{"compound": "CaB3O3(OH)5·4H2O", "space_group": "P21/c", "method": "vdW-DF2", "E_f [eV per atom]": -1.6}
{"compound": "silver tetrathioarsenate (Ag₃AsS₄)", "space_group": "Pmn2₁", "method": "r2SCAN shifted to the HSE06 gap", "RI (long-wavelength limit)": 2.63, "ion-clamped dielectric constant": 6.93, "n at 589 nm": 2.96, "Δn (long-wavelength limit)": 0.047, "birefringence (λ = 589 nm)": 0.112, "direct absorption edge (α = 1 μm⁻¹) [eV]": 1.67}
{"compound": "Ti4Ta2Ge5", "space_group": "Ibam", "method": "r²SCAN", "G [GPa]": 94, "Young's modulus [GPa]": 235}
{"compound": "AgCu2SbSe4", "space_group": "I-42m", "system": "at 300 K", "method": "r²SCAN", "lattice thermal conductivity along the a axis [W m-1 K-1]": 1.3, "κL,b [W m-1 K-1]": 1.3, "LTC along the c-axis [W m-1 K-1]": 1.0}